DFT (r2SCAN) run on BiF5Mg (C2/c, #15) finished: mean Bader basin volume V_Bader of Bi = 17.0 Å3, mean Bader basin volume V_Bader of Mg = 4.5 Å3, mean Bader basin volume V_Bader of F = 16.5 Å3
DFT (r2SCAN) run on Ca2Cu4LaSi4 (Immm, #71) finished: hyperbolic bandwidth = 0.00 eV, average imaginary part of the interband relative permittivity (800–2500 nm) = 24
DFT (r2SCAN) run on copper indium sulfide (CuInS2) (Pna21, #33), (010) surface plane, S termination above CuIn finished: surface energy σ = 0.50 J m-2
DFT (r2SCAN) run on Mo3W (001) (C2/m, #12), Mo termination above Mo, Mo, W, Mo, W, Mo, Mo, Mo, Mo and W finished: surface energy σ = 3.43 J m-2
hybrid DFT (HSE06) run on Ta2NbWCo2 (Fmm2) finished: calculated band gap Eg = 0.00 eV
r2SCAN+U run on melilite-type MnO7Si2Sr2 finished: average linear thermal expansion coefficient at 300 K = 9.6 10⁻⁶/K, mean coefficient of linear thermal expansion from 300 to 1000 K = 10.9 10⁻⁶/K, coefficient of thermal expansion at 300 K in the full quasiharmonic approximation = 10.1 10⁻⁶/K, average Gruneisen parameter at 300 K = 1.23, thermal pressure slope αV·KT at 300 K = 2.6 MPa/K, ΔVZP/V_static = 0.71 % of volume
rMS-RPBEl run on Hf2Se6Zr (P-31m, #162) finished: direction-averaged hole mass mh (harmonic mean) = 0.547 m_e
DFT (r2SCAN) run on Ag2Pd3Sr (P6/mmm, #191) finished: ħω_p = 4.4 eV, Fermi-surface rms of the electron group velocity = 0.65 ×10⁶ m/s, sum of the spin-up and spin-down DOS at the Fermi energy = 0.34 per eV per atom, electron-phonon interaction constant λel-ph = 0.23, electron–phonon transport coupling constant λtr = 0.20, phonon energy at which the cumulative transport electron-phonon coupling reaches half its total = 7.5 meV
r2SCAN+U run on Mn2O(SO4) (I41/amd) finished: calculated lowest direct bandgap = 3.28 eV
hybrid DFT (HSE06) run on AgPd2Se4 (Fd-3m, #227), neutral Se vacancy (V_Se), 56-atom cell finished: electronic DOS in a window of about ±0.4 eV centered on the Fermi energy = 0.356 states/eV per atom
r2SCAN+rVV10 run on amorphous Bi0.59Nb0.41O1.91 (remark: a learned potential made the glass) finished: mass density = 6.983 g/cm3, Young's modulus E = 63.212 GPa, average number of nearest neighbors per cation = 5.672, average bond length = 2.184 angstrom, energy of formation from the elements = -2.105 eV per atom
r2SCAN+rVV10 run on R-3m Pt3Te4(0001) on Im-3m W(110) finished: interface separation energy = 2.13 J m-2, minimum distance across the interface d_min = 2.66 angstrom, CPD = -0.199 eV
DFT (r2SCAN) run on Sb2V3 (C2/m, #12) finished: mean on-site interatomic force constant (IFC) for V = 138 N/m, mean on-site interatomic force constant (IFC) for Sb = 143 N/m
HSE12s run on Al2AuYZn (I4mm, #107) finished: calculated band gap Eg = 0.00 eV
r2SCAN and HSE06 run on BaO8P2Y (C2/m, #12) finished: highest polar LO phonon frequency = 1186 1/cm
r2SCAN+rVV10 and r2SCAN run on Bi4S5Se (C2/m, #12) finished: strongest infrared line wavenumber = 58 1/cm, IR intensity of the most intense mode = 2757 km/mol, total infrared absorption intensity = 11609 km/mol, highest polar LO phonon frequency = 287 1/cm